DFT results

Task: estimate the r2SCAN meta-GGA result for PbAu2F8 (space group I-4).
Answer: volume of the conventional unit cell (44 atoms) 675.4 Å³

Q: What does r²SCAN+D3(BJ) give for C12H8N2Te4 (space group P-1)?
A: The volume of the conventional unit cell (26 atoms) is 335.3 Å³.